BaNbF6 in No. 166 by DFT-r2SCAN -> electrons per atom (filled shells, Ba 5p) 6.0, band centre from the valence band top (filled shells, Ba 5p) -13.58 eV, electrons per atom (filled shells, Nb 4d) 2.5, band centre from the valence band top (filled shells, Nb 4d) -5.83 eV, electrons per atom (filled shells, F 2p) 5.6, band centre from the valence band top (filled shells, F 2p) -6.63 eV
ThTi2O6 in C2/c by DFT-r2SCAN -> elastic constant (C46) -4.8 GPa
RuRhGa2 in No. 225 by DFT-PBEsol -> density of states within about 0.2 eV of the Fermi level 0.287 states/eV per atom, Drude plasma energy (mean over directions) 6.199 eV, resistivity times mean free path, ρλ (mean over directions) 10.95 10⁻¹⁶ Ω m²
MgAlIn2 in I-4m2, +1.5% biaxial strain in the (001) plane by MACE-MPA-0 (machine-learned potential) -> lowest optical phonon at the zone centre (negative if imaginary) 77.31 cm⁻¹
SnSi2S6 in No. 15, recoil-free γ-ray resonance absorption by tin-119 by DFT-r2SCAN -> isomer shift against CaSnO3 or SnO2 (Sn) 1.43 mm/s, quadrupole splitting (Sn) 0.37 mm/s, field gradient Vzz (Sn) -4.38 ×10²¹ V/m², field gradient's asymmetry (Sn) 0.23
Hf5Pt2Cu3In3Sn2 in P63mc, neutral Cu vacancy by r2SCAN+rVV10 -> change of the net moment by a vacancy 0.00 μB
Na2ZrSiO5 in No. 14 by DFT-r2SCAN -> hole mass (along b) 0.55 m_e
Mg(Al0.75Rh0.25)2O4 in No. 227, chemically disordered alloy by DFT-HSE06 -> computed band gap with spin-orbit coupling 4.15 eV
CuAlTeS in I212121 by HSE06 + SOC -> undoped conductivity over relaxation time (900 K) 0.00018 ×10¹⁸ per Ω m s
Hf4N2AsTe in P-6m2 by SevenNet-l3i5 (machine-learned potential) -> lowest optical phonon at the zone centre (negative if imaginary) 43.05 cm⁻¹
Cs3AgCo2Cl8 in No. 164 by r2SCAN+U+rVV10 -> mean electron mass 8.10 m_e
TlTa(PO4)2 in No. 164 by DFT-r2SCAN -> distance to the next valence band 0.10 eV